DFT results

Compound	Symmetry	Method	Band-gap shift per unit pressure [meV/GPa]	Calculated ∂E$_{g}$/∂(ln V) [eV]	Calculated direct band gap deformation potential ∂E$_{g}$,dir/∂ln V [eV]	Bulk modulus [GPa]
C$_{8}$H$_{20}$Br$_{4}$N$_{2}$Pb	P2$_{1}$/c, no. 14	r²SCAN+rVV10	-74.3	0.99	0.97	13.3